HSE06 gives nitrogen-site sulfur in wurtzite GaN a net spin magnetic moment m_s at defect charge +1 of 0 μB. HSE06 predicts that hafnium-site yttrium complexed with zirconium-site lanthanum in HfZrO₄ (Pc) (an ordered alloy) (remark: the host may rearrange around La_Zr–Y_Hf(+1)) has a net spin magnetic moment m_s at defect charge +1 of 1 μB. HSE06 gives hydrogen at an interstitial site complexed with silicon-site phosphorus in beta-Si₃N₄ (P6₃/m) (remark: some electrons of P_Si–H_i(-4) may be the host's own; P_Si–H_i(-4) may not be converged) a net spin magnetic moment m_s at defect charge -4 of 0 μB. HSE06 gives an indium monovacancy complexed with phosphorus-site sulfur in zinc blende InP (F4̄3m) (remark: S_P–v_In can rearrange into a lower defect) a net spin magnetic moment m_s at defect charge -1 of 1 μB and a net spin magnetic moment m_s at defect charge -2 of 0 μB. HSE06 gives hafnium-site tungsten in monoclinic HfO₂ a net spin magnetic moment m_s at defect charge +2 of 0 μB, a net spin magnetic moment m_s at defect charge +1 of 1 μB, a net spin magnetic moment m_s at defect charge 0 of 2 μB and a net spin magnetic moment m_s at defect charge -1 of 3 μB. HSE06 gives hydrogen at an interstitial site complexed with silicon-site arsenic in zinc blende SiGe (an ordered alloy) (remark: As_Si–H_i can rearrange into a lower defect) a net spin magnetic moment m_s at defect charge +2 of 0 μB. HSE06 predicts that oxygen-site nitrogen complexed with oxygen-site nitrogen in InGaZnO₄ (P2/m) (an ordered alloy) (remark: N_O–N_O(+3) may not be converged) has a net spin magnetic moment m_s at defect charge +3 of 1 μB. HSE06 gives N on O's site next to a vacancy of Mg in MgO (Fm-3m) (remark: N_O–v_Mg(+3) can rearrange into a lower defect; N_O–v_Mg can rearrange into a lower defect) a net spin magnetic moment m_s at defect charge +3 of 0 μB. HSE06 gives interstitial gallium complexed with oxygen-site carbon in monoclinic Ga₂O₃ a net spin magnetic moment m_s at defect charge +3 of 0 μB and a net spin magnetic moment m_s at defect charge +1 of 0 μB. HSE06 gives phosphorus-site tellurium complexed with phosphorus-site sulfur in 3C-GaP (remark: the host may rearrange around S_P–Te_P(0)) a net spin magnetic moment m_s at defect charge 0 of 0 μB. HSE06 gives N on O's site next to interstitial H in cubic Y2O3 (Ia-3) (remark: the host may rearrange around N_O–H_i(+5); N_O–H_i(+5) may not be converged) a net spin magnetic moment m_s at defect charge +5 of 1 μB. HSE06 predicts that lanthanum-site silicon complexed with lanthanum-site silicon in hexagonal La₂O₃ has a net spin magnetic moment m_s at defect charge +3 of 1 μB, a net spin magnetic moment m_s at defect charge +2 of 0 μB and a net spin magnetic moment m_s at defect charge 0 of 0 μB. HSE06 predicts that an oxygen monovacancy complexed with oxygen-site nitrogen in quartz-type GeO₂ (remark: N_O–v_O(+2) has rearranged away from the named sites; a lower state of N_O–v_O(+2) may be missing) has a net spin magnetic moment m_s at defect charge +2 of 1 μB. HSE06 gives O on N's site next to a vacancy of Si in Si2N2O (Cmc21) (remark: O_N–v_Si(-3) may not be converged; O_N–v_Si can rearrange into a lower defect) a net spin magnetic moment m_s at defect charge -3 of 0 μB. HSE06 predicts that Ca on Zr's site next to F on O's site in monoclinic ZrO2 (P21/c) (remark: the host may rearrange around Ca_Zr–F_O(+1)) has a net spin magnetic moment m_s at defect charge +1 of 0 μB. HSE06 predicts that Ge on In's site next to W on In's site in bixbyite In2O3 (Ia-3) has a net spin magnetic moment m_s at defect charge +4 of 0 μB and a net spin magnetic moment m_s at defect charge +2 of 0 μB.